Computed values

Within rMS-RPBEl, NdCuSn3 (space group I4mm) (remark: not the ground state) is found to have a volume of 24.9 Å³ per atom.

MgNb2Ni3 (space group P4/mmm) (+1.6% equibiaxial strain in (001)) was studied in HSEsol, where its volume equals 13.7 Å³ per atom.

Within SOGGA11, Fe6ZnSi (space group P4/mmm) is found to have a volume of 12.1 Å³ per atom.

Within r2SCAN, Hf4Ir3Pd (space group Pm) is found to have a volume of 18.1 Å³ per atom.